Calculated properties

When the CaHBr (001)/YScO3 (001) interface is calculated with r²SCAN+rVV10, the work of separation W_sep is 0.430 J/m^2, the shortest film–substrate distance is 2.40 Å and the interface dipole (ID) is 0.0459 eV.

When Ag (111) bonded to TiO2-terminated SrTiO3 (001) is calculated with r²SCAN+rVV10 (remark: this method failed a lab check: a work of adhesion's change between two substrates), the work of separation W_sep is 0.860 J/m^2, the min(W_sep, 2γ_metal) is 0.863 J/m^2 and the contact angle (CA) is 108 deg.

We ran r²SCAN+rVV10 on the V2C (010)/V2AlC (0001) interface and found that its work of separation W_sep is 5.24 J/m^2, its shortest film–substrate distance is 2.14 Å and its junction contact potential is -1.21 eV.

When P-4m2 HgCdTe2(001) [zincblende (100)] on Pa-3 ZnSe2(100) is calculated with r²SCAN+rVV10, the work of separation W_sep is 0.41 J/m^2, the shortest film–substrate distance is 3.37 Å and the interface dipole (ID) is -0.20 eV.

We ran r²SCAN+rVV10 on the SnO2 (100)/ScAlN2 (010) [wurtzite (10-10)] interface and found that its work of separation W_sep is 3.08 J/m^2, its shortest film–substrate distance is 2.16 Å and its interface dipole (ID) is 3.20 eV.

We ran r²SCAN+rVV10 on the ZnO (10-10)/MgSiN2 (100) interface and found that its work of separation W_sep is 3.61 J/m^2, its shortest film–substrate distance is 1.72 Å and its interface dipole (ID) is 0.00344 eV.

When bilayer AuBr is calculated with r²SCAN+rVV10, the ideal work of separation is 0.254 J/m^2, the shear stiffness per unit area is 17.7 GPa/nm and the vdW gap between facing atomic planes is 2.350 Å.

We ran r²SCAN+rVV10 on the 1T'-MoTe2 (001)/ZnSiO3 (110) interface (remark: this method failed a lab check: work of separation) and found that its work of separation W_sep is 0.38 J/m^2.

When the Mo2C (010)/Ta2O5 (110) interface is calculated with r²SCAN+rVV10 (remark: this method failed a lab check: work of separation), the work of separation W_sep is 2.03 J/m^2.

When the Ir3Si (001)/Cu (100) interface is calculated with r²SCAN+rVV10, the work of separation W_sep is 4.71 J/m^2, the shortest film–substrate distance is 2.51 Å and the junction contact potential is 0.872 eV.

When the BaHBr (101)/WSe2 (0001) interface is calculated with r²SCAN+rVV10, the work of separation W_sep is 0.207 J/m^2, the shortest film–substrate distance is 3.33 Å and the interface dipole (ID) is 0.191 eV.

When Fm-3m RbBr(100) on P-421m BaS3(001) is calculated with r²SCAN+rVV10, the work of separation W_sep is 0.169 J/m^2, the shortest film–substrate distance is 3.40 Å and the interface dipole (ID) is -0.291 eV.

We ran r²SCAN+rVV10 on P-4m2 InGaP2(100) [zincblende (110)] on P-42m AgIn5Se8(001) and found that its work of separation W_sep is 0.38 J/m^2, its shortest film–substrate distance is 2.43 Å and its interface dipole (ID) is -0.24 eV.

When Au (001) bonded to TaN-terminated Ta2N (11−21) is calculated with r²SCAN+rVV10, the work of separation W_sep is 3.52 J/m^2, the min(W_sep, 2γ_metal) is 2.79 J/m^2, the contact angle (CA) is 0 deg and the interfacial spacing d is 2.06 Å.

When the BaZrO3 (100)/SiC (110) [F-43m] interface is calculated with r²SCAN+rVV10, the work of separation W_sep is 2.45 J/m^2, the shortest film–substrate distance is 1.72 Å and the interface dipole (ID) is -2.93 eV.

We ran r²SCAN+rVV10 on Pt(001) on HfO2(001) (baddeleyite structure) (remark: this method failed a lab check: a work of adhesion's change between two substrates) and found that its work of separation W_sep is 1.52 J/m^2, its min(W_sep, 2γ_metal) is 1.52 J/m^2 and its contact angle (CA) is 113 deg.